{"compound": "MnGa2S4", "space_group": "C2/c", "measured": "density 3.6 g/cm³ (α, X-ray density)", "method": "r2SCAN", "energy above hull [meV/atom]": 14, "cohesive energy [eV/atom]": 3.87, "density [g/cm³]": 3.65}
{"compound": "Ga2PdCo", "space_group": "P4/mmm, #123", "method": "r2SCAN", "electrons per atom (filled shells, Ga 4p)": 2.3, "band centre from the Fermi level (filled shells, Ga 4p) [eV]": -4.56}
{"compound": "CeBaO2I", "space_group": "Cmcm, #63", "method": "r²SCAN+U", "volume [Å³ per atom]": 26.4}
{"compound": "InAuBaGe2", "space_group": "I4mm, #107", "method": "r2SCAN", "absorption of a small sphere in water (400 to 700 nm) [μm²/μm³]": 19, "absorption of a small sphere in water (700 to 1350 nm) [μm²/μm³]": 5.1}
{"compound": "BiPdSr", "space_group": "P-6m2, #187", "method": "r²SCAN+rVV10", "interband ε2 (3 eV)": 8.8, "interband ε2 (5 eV)": 5.6}
{"compound": "Pd3Te2", "space_group": "Ibam, #72", "system": "no spin", "measured": "Pd3Te2 (Rh3Te2 type, Cmcm): density 9.87 g/cm³ (X-ray density, X-ray diffraction)", "method": "r2SCAN", "density [g/cm³]": 9.53, "cohesive energy [eV/atom]": 3.71, "states at Fermi level [per eV per atom]": 0.59}
{"compound": "CdPuSb2", "space_group": "P4/nmm, #129", "method": "r²SCAN+rVV10", "states at the Fermi level per eV per atom of its element (Pu 6d)": 0.21, "states at the Fermi level per eV per atom of its element (Pu 5f)": 1.68, "states at the Fermi level per eV per atom of its element (Cd 4d)": 0.005, "states at the Fermi level per eV per atom of its element (Sb 5s)": 0.013, "states at the Fermi level per eV per atom of its element (Sb 5p)": 0.12}
{"compound": "Cr2Mn3Te8", "space_group": "P-3m1, #164", "method": "r²SCAN+rVV10", "elastic constant (C11) [GPa]": 77.0, "elastic constant (C12) [GPa]": 28.4, "elastic constant (C13) [GPa]": 28.3, "elastic constant (C33) [GPa]": 48.8, "elastic constant (C44) [GPa]": 25.3, "elastic constant (C14) [GPa]": 3.7}
{"compound": "IrNi2Ta2", "space_group": "P4/mbm, #127", "method": "r2SCAN", "states at the Fermi level [per eV per atom]": 0.32}
{"compound": "Na2PbPaCl8", "space_group": "P2/m", "method": "r²SCAN+rVV10", "other spins edge below the valence band top [eV]": 1.38, "other spins edge above the conduction band bottom [eV]": 0.30}
{"compound": "AgRh3Sc4", "space_group": "P4/mmm, #123", "method": "r2SCAN", "permittivity at 633 nm (ε1)": -5.6, "permittivity at 633 nm (ε2)": 9.0}
{"compound": "6H-SiC", "space_group": "P63mc, #186", "system": "V_Si center, site 2b at 1/3 2/3 0.17", "method": "r²SCAN with HSE06 band edges", "unpaired electrons (charge +2)": 0.00, "unpaired electrons (charge +1)": 1, "unpaired electrons (charge -1)": 3, "unpaired electrons (charge -2)": 2}
{"compound": "RuMn2Ti3", "space_group": "P4/mmm, #123", "method": "r2SCAN", "mean Bader charge (Ti) [e]": 1.21, "mean Bader charge (Mn) [e]": -1.03, "mean Bader charge (Ru) [e]": -1.56}
{"compound": "FeMn3Hf2", "space_group": "R-3m, #166", "method": "r2SCAN", "volume [Å³ per atom]": 15.2}
{"compound": "non-crystalline Zr0.3333O0.6667", "system": "Ge_Zr center, mean over sites", "method": "HSE06", "remark": "this method failed its lab check; a learned potential made the glass", "effective correlation energy U (charge -1) [eV]": -1.58}
{"compound": "Sc5GeS4(110) slab", "space_group": "I4/m, #87", "system": "11.7 Å film", "method": "optB86b-vdW", "work function [eV]": 2.95}
{"compound": "PbCs6Br8", "space_group": "R-3, #148", "method": "r²SCAN+rVV10", "calculated least direct gap [eV]": 4.48, "calculated band gap with spin-orbit coupling [eV]": 3.60}
{"compound": "Na4B2O5", "space_group": "C2/c, #15", "system": "mobile holes (h⁺)", "method": "HSE06 + SOC", "remark": "The holes are so heavy that they may hop rather than move in bands, which the calculation assumes", "Seebeck coefficient at 300 K (doping 1e+18 per cm³) [μV/K]": 835, "Seebeck coefficient at 300 K (doping 1e+19 per cm³) [μV/K]": 637, "Seebeck coefficient at 300 K (doping 1e+20 per cm³) [μV/K]": 438, "Seebeck coefficient at 300 K (doping 1e+21 per cm³) [μV/K]": 239}
{"compound": "C8Br8O2Te2", "space_group": "P-1", "method": "r²SCAN+D4", "calculated smallest direct gap [eV]": 0.983}
{"compound": "Bi2Pd4Zr3Sb2", "space_group": "I-42m, #121", "system": "at 600 K", "method": "r2SCAN", "frequency below which heat is carried in 100 nm grains (50%) [cm-1]": 45, "frequency below which heat is carried in 100 nm grains (90%) [cm-1]": 95}
{"compound": "Li2UCl6", "space_group": "P-31m", "system": "(0001) surface", "method": "r2SCAN", "surface energy [J/m²]": 0.10}
{"compound": "stannite-type HgCu2SiTe4", "system": "3d5/2 core orbital of tellurium", "method": "HSE06", "binding energy from the valence band top [eV]": 569.67}
{"compound": "PtPdB", "space_group": "P2/m, #10", "method": "r2SCAN", "elastic constant (C11) [GPa]": 247, "elastic constant (C12) [GPa]": 174, "elastic constant (C13) [GPa]": 215, "elastic constant (C22) [GPa]": 296, "elastic constant (C23) [GPa]": 160, "elastic constant (C33) [GPa]": 263}
{"compound": "Ir2RuMg8", "space_group": "Immm, #71", "method": "r2SCAN", "absorption of a small sphere in water (400 to 700 nm) [μm²/μm³]": 17, "absorption of a small sphere in water (700 to 1350 nm) [μm²/μm³]": 5.4}